Computed values

Compound; Space group; Method; Result
CaGeVO₅; #15; r²SCAN+U; "electron effective mass m_n* (density of states) 4.0 m_e; N_c at 300 K 2e+20 cm^-3; energy offset of the next same-spin conduction band 0.00 eV; hole effective mass 6.4 m_e; effective hole mass for density of states calculations 6.8 m_e; effective density of states in the valence band at 300 K 4.5e+20 cm^-3"
Cu₂BaSb₂Se₆; #2; r²SCAN+rVV10; "electron effective mass m_n* (density of states) 0.93 m_e; N_c at 300 K 2.3e+19 cm^-3; gap to the next-higher conduction band 0.59 eV; hole effective mass 1.1 m_e; effective hole mass for density of states calculations 2.9 m_e; effective density of states in the valence band at 300 K 1.2e+20 cm^-3"
PaY₂NaS₆; #146; r²SCAN+rVV10; "electron effective mass m_n* (density of states) 20 m_e; N_c at 300 K 2.2e+21 cm^-3; gap to the next-higher conduction band 0.16 eV; hole effective mass 4.8 m_e; effective hole mass for density of states calculations 14 m_e; effective density of states in the valence band at 300 K 1.3e+21 cm^-3"
Pt₃PdAg₂S₈; #10; r²SCAN; "electron effective mass m_n* (density of states) 0.67 m_e; N_c at 300 K 1.4e+19 cm^-3; gap to the next-higher conduction band 0.33 eV; hole effective mass 0.87 m_e; effective hole mass for density of states calculations 1.1 m_e; effective density of states in the valence band at 300 K 3e+19 cm^-3"
CsIn2PuCl6; P1; r²SCAN+rVV10; "electron effective mass m_n* (density of states) 20 m_e; N_c at 300 K 2.2e+21 cm^-3; energy offset of the next same-spin conduction band 0.05 eV; energy of the opposite-spin conduction band minimum above the CBM 1.55 eV; effective hole mass for density of states calculations 22 m_e; effective density of states in the valence band at 300 K 2.5e+21 cm^-3"
DyTlLiCl₅; #15; r²SCAN+rVV10; "electron effective mass m_n* (density of states) 3.4 m_e; N_c at 300 K 1.6e+20 cm^-3; gap to the next-higher conduction band 0.16 eV; hole effective mass 1.4 m_e; effective hole mass for density of states calculations 2.1 m_e; effective density of states in the valence band at 300 K 7.4e+19 cm^-3"
Ba4Ti3O10; I4/mmm; r²SCAN; "electron effective mass m_n* (density of states) 1.7 m_e; N_c at 300 K 5.7e+19 cm^-3; gap to the next-higher conduction band 0.01 eV; hole effective mass 2.6 m_e; effective hole mass for density of states calculations 3.6 m_e; effective density of states in the valence band at 300 K 1.7e+20 cm^-3"
Ti₆Ca₂O₁₁N₂; #8; r²SCAN; "electron effective mass m_n* (density of states) 3.6 m_e; N_c at 300 K 1.7e+20 cm^-3; gap to the next-higher conduction band 0.17 eV; hole effective mass 15 m_e; effective hole mass for density of states calculations 10 m_e; effective density of states in the valence band at 300 K 8.5e+20 cm^-3"